Simulation summary

At the EAM (force field) level, Pt3Mg [I4/mmm] shows a unit cell volume of 124.8 Å³ and a number of formula units Z of 2.